Computed values

Sn4SiS6 [Cc] by r2SCAN+rVV10 => ΔH<sub>f</sub> -0.48 eV atom⁻¹
K<sub>2</sub>Pt(OH)<sub>6</sub> [P-3] by r2SCAN+rVV10 => exfoliation energy 30.3 meV/Å², energy of exfoliation 69 meV per atom, E<sub>exf</sub> (lower-energy stacking) 36.3 meV/Å², monolayer IP 5.07 eV
TaNiRhCu intermetallic [I-4m2] by r2SCAN meta-GGA (remark: metallic, and in good metals electrons carry most of the heat) => Wiedemann–Franz estimate of κ<sub>e</sub> at T = 300 K 62 W/mK, Pugh's ratio B/G 2.75, P-wave velocity V<sub>P</sub> 5.27 km s⁻¹, transverse elastic wave velocity v<sub>t</sub> 2.61 km s⁻¹, Debye sound velocity v<sub>D</sub> 2.93 km s⁻¹, Debye characteristic temperature 368 K, minimum lattice thermal conductivity κ<sub>min</sub> 1.0 W/mK
Mg<sub>3</sub>Ga<sub>6</sub>Al intermetallic [Immm] by r2SCAN meta-GGA (remark: metallic, and in good metals electrons carry most of the heat) => Pugh's ratio B/G 4.21, P-wave velocity V<sub>P</sub> 4.03 km s⁻¹, transverse elastic wave velocity v<sub>t</sub> 1.71 km s⁻¹, Debye sound velocity v<sub>D</sub> 1.94 km s⁻¹, Debye characteristic temperature 218 K, minimum lattice thermal conductivity κ<sub>min</sub> 0.59 W/mK
scandium indium aluminum nitride ScInAlN<sub>3</sub> [P3m1] by DFT (PBEsol) => lowest zone-center optical phonon frequency (negative if imaginary) 132.0 cm^-1, average high-frequency dielectric constant 8.212, Tr(κ<sub>L</sub>)/3 at 300 K 9.449 W/mK, 300 K lattice thermal conductivity (LTC) transverse to the c axis 10.07 W/mK, κ<sub>ph</sub> ∥ c at 300 K 8.206 W/mK, isotropic average of the lattice thermal conductivity tensor at 300 K in the absence of isotopic disorder 9.455 W/mK
Th5AsS4 [Immm] by r2SCAN meta-GGA => number of electrons in occupied 6d states per Th atom 2.7, number of electrons in occupied 5f states per Th atom 0.6, E<sub>F</sub>-referenced center of mass of the occupied Th 5f partial DOS -1.98 eV, number of electrons in occupied 4s states per As atom 1.3, E<sub>F</sub>-referenced center of mass of the occupied As 4s partial DOS -11.20 eV, number of electrons in occupied 4p states per As atom 3.5
Zr<sub>7</sub>Co<sub>2</sub>Pt<sub>2</sub> intermetallic [Imm2] by r2SCAN meta-GGA => ε<sub>2</sub>^inter(3 eV) 16, ε<sub>2</sub>^inter(5 eV) 11
ordered PdSi<sub>0.5</sub>Ge<sub>0.5</sub>S<sub>3</sub> [Cm] by rVV10 => ΔH<sub>f</sub> -0.54 eV atom⁻¹